First-principles data

| crystal | symmetry | case | functional | remark | result |
|---|---|---|---|---|---|
| CuMg₂InS₄ | I4̄2m | V(In) | r²SCAN with HSE06 band edges | further charges may be stable | (+1/+2) double donor level above the valence band 0.36 eV; (+1/+2) double donor level below the conduction band 2.05 eV |
| Ba₇Zr(BO₃)₆ | R3̄ | N(O), at (0.04, 0.15, 0.38), Wyckoff 18f | DD-RSH-CAM | - | (0/+1) donor level above the valence band 2.03 eV; (0/+1) donor level below the conduction band 5.80 eV; (-1/0) acceptor level above the valence band 3.70 eV; (-1/0) acceptor level below the conduction band 4.13 eV |
| amorphous O₆₆.₆₇Hf₃₃.₃₃ | - | Cr(Hf), site average | DFT-r2SCAN | the same calculation in HSE06 failed its lab check; a learned potential made the glass | (0/+1) donor level above the valence band 1.07 eV; (-1/0) acceptor level above the valence band 1.58 eV; (-2/-1) double acceptor level above the valence band 3.35 eV; (0/+2) transition level above the valence band 0.71 eV; (-1/+1) transition level above the valence band 1.33 eV |
| chalcopyrite cadmium silicon arsenide | - | Al(Si) | r²SCAN with HSE06 band edges | - | (-1/0) acceptor level above the valence band 0.02 eV; (-1/0) acceptor level below the conduction band 1.41 eV |